formula & space group & method & remark & result \\
\hline
K2P3 & Fmmm & r²SCAN + spin-orbit coupling & The undoped crystal's own electrons and holes change the coefficient by 10 μV/K or more up to 10¹⁸ per cm³ at 900 K, and the second set's often at heavier doping and lower temperature too. Those values hang on the gap, and on giving electrons and holes the same relaxation time. r2SCAN usually makes a gap too narrow. HSE06 gives these bands a gap of 1.28 eV & a-axis Seebeck coefficient α_a (undoped, T = 600 K) 220 μV/K; a-axis Seebeck coefficient α_a (undoped, T = 900 K) 119 μV/K; Seebeck tensor component S_bb at 600 K without doping 506 μV/K; Seebeck tensor component S_bb at 900 K without doping 417 μV/K; intrinsic c-axis thermopower at 600 K -747 μV/K; intrinsic c-axis thermopower at 900 K -551 μV/K \\
BaCu4S4 & I4/m & r2SCAN meta-GGA & - & shear modulus G 26.9 GPa; E-modulus 72.2 GPa; Poisson's ratio 0.34; D_calc 5.09 g cm⁻³; B 77.3 GPa; elastic anisotropy index Aᵁ 0.88 \\